DFT results

orthorhombic ZnIrMg in Imma
functional: r²SCAN
sizes of spin moments (with spin-orbit coupling, Ir): 0.06 μB

AlRhIrO6 in P-31c
functional: r²SCAN
sizes of spin moments (with spin-orbit coupling, Rh): 0.40 μB
sizes of spin moments (with spin-orbit coupling, Ir): 0.65 μB
sizes of spin moments (with spin-orbit coupling, O): 0.20 μB
net spin moment (with spin-orbit coupling): 2.69 μB per formula unit

monoclinic Ga6MnHf2 in C2/m
functional: r²SCAN
sizes of spin moments (with spin-orbit coupling, Mn): 3.00 μB
net spin moment (with spin-orbit coupling): 3.00 μB per formula unit

monoclinic U3Tl2Te6 in C2/m
functional: r²SCAN+rVV10
sizes of spin moments (with spin-orbit coupling, U): 2.42 μB

cubic UAlSr2O6 in Fm-3m
functional: r²SCAN+U
sizes of spin moments (with spin-orbit coupling, U): 0.81 μB

orthorhombic NpRb2F6 in Cmcm
functional: r²SCAN
sizes of spin moments (with spin-orbit coupling, Np): 2.43 μB

rhombohedral BiCr3B4O12 in R32
functional: r²SCAN+U
sizes of spin moments (with spin-orbit coupling, Cr): 2.43 μB
net spin moment (with spin-orbit coupling): 8.99 μB per formula unit

monoclinic Ti3Am2O8 in C2/m
functional: r²SCAN+U
sizes of spin moments (with spin-orbit coupling, Am): 5.53 μB
sizes of spin moments (with spin-orbit coupling, Ti): 0.28 μB
net spin moment (with spin-orbit coupling): 13.69 μB per formula unit

tetragonal RhMn2Hf3 in P4/mmm
functional: r²SCAN
sizes of spin moments (with spin-orbit coupling, Hf): 0.12 μB
sizes of spin moments (with spin-orbit coupling, Mn): 0.70 μB
net spin moment (with spin-orbit coupling): 0.73 μB per formula unit

tetragonal Ga2CuIr2FeHf2 in P-4m2
functional: r²SCAN
sizes of spin moments (with spin-orbit coupling, Fe): 2.30 μB

Au2MnAl in Fm-3m
functional: r²SCAN
sizes of spin moments (with spin-orbit coupling, Mn): 4.10 μB
net spin moment (with spin-orbit coupling): 4.14 μB per formula unit

monoclinic SnCrKTe3 in P2_1/m
functional: r²SCAN+rVV10
sizes of spin moments (with spin-orbit coupling, Cr): 3.23 μB
sizes of spin moments (with spin-orbit coupling, Te): 0.10 μB